Formula; Symmetry; Theory; Result
TaO2Cl2; P2/c; r2SCAN+rVV10; "unit cell volume (Z = 4) 369.8 Å³; volume per atom 18.49 Å³"
Ni9WSi2; P4/mmm; r2SCAN; cell volume (12 atoms) 130.2 Å³
ZrTaW2C4; P21/m; PBEsol; "volume of the conventional unit cell (16 atoms) 175.4 Å³; volume per atom 10.96 Å³"
LaOBr; P4/nmm; HSEsol; "cell volume (Z = 2) 124.4 Å³; volume per atom 20.74 Å³"
MgSrO2; P4/nmm; SevenNet-l3i5 (machine-learned potential); unit cell volume (Z = 2) 113.8 Å³
AlCuSeS; Cc; r2SCAN; volume of the unit cell (Z = 4) 318.2 Å³
CsCl-type RuSi; -; PBEsol; cell volume V (Z = 1) 24.66 Å³
Ag2AuCo; Pmm2; PBE; "volume of the conventional unit cell 65.13 Å³; number of formula units Z 1"
Al3CuPt2; P4/mmm; PET-MAD-S 1.6 (machine-learned potential); "unit cell volume 84.43 Å³; number of atoms in the cell 6"
HfOS; P213; PBEsol; conventional cell volume (Z = 4) 179.9 Å³
RhTmB4; Pbam; r2SCAN; "volume of the unit cell 238.6 Å³; number of formula units Z 4; volume per atom 9.940 Å³"
Cr3KO8; C2/m; PBE; unit cell volume (24 atoms) 377.5 Å³